Within ωB97X, Ag2SiS3 (space group P21/c) (+3% axial strain in the [010] direction) is found to have a theoretical lowest direct band-gap energy E_dir of 7.430 eV. Within HSE06, Nd2ZnMnO6 (space group C2/m) (remark: 4f levels left out) is found to have a theoretical band-gap energy of 3.49 eV. GeO (germanium monoxide) (space group Pmn21) was studied in r2SCAN+SOC, where its relaxation-time-normalized electrical conductivity of the undoped crystal parallel to the a axis at 600 K equals 4.2e-05 ×10¹⁸ per Ω m s, its relaxation-time-normalized electrical conductivity of the undoped crystal parallel to the a axis at 900 K equals 0.0045 ×10¹⁸ per Ω m s, its conductivity-to-relaxation-time ratio (undoped, b direction, 600 K) equals 4e-05 ×10¹⁸ per Ω m s, its conductivity-to-relaxation-time ratio (undoped, b direction, 900 K) equals 0.0042 ×10¹⁸ per Ω m s, its ratio of c-axis electrical conductivity to relaxation time at 600 K without doping equals 6e-05 ×10¹⁸ per Ω m s and its ratio of c-axis electrical conductivity to relaxation time at 900 K without doping equals 0.0065 ×10¹⁸ per Ω m s. Within r2SCAN+rVV10, Fm-3m TiN(100) on Cc Cu2GeS3(010) (remark: this method failed a lab check: work of separation) is found to have a work of separation W_sep of 1.22 J/m^2. Mg4CuAg3 (space group P4/mmm) was studied in r²SCAN, where its dip position in the reflection spectrum equals 670 nm and its R at the reflectance dip equals 67 %. Within HSE06, Al replacing Sn (Al_{Sn}) in Bi12SnO20 (space group I23) is found to have a (+/-) transition level above the valence band of 0.76 eV and a (+/-) transition level below the conduction band of 2.75 eV. Cu7Ge (space group Pmmn) was studied in r²SCAN, where its average formation energy E_f for a vacancy set equals 0.39 eV. the 9R-barium ruthenate (10-11) surface (Ba termination above O, from the bulk band edges) was studied in r²SCAN, where its CBM depth below vacuum equals 3.17 eV.